Simulation summary

[HSEsol] InSiTeS₂, ultrathin sheet (remark: doubtful: it includes the strain energy of another functional's geometry): alloy formation energy referenced to the corresponding InSiTe₃ and InSiS₃ sheets = 13.32 meV atom⁻¹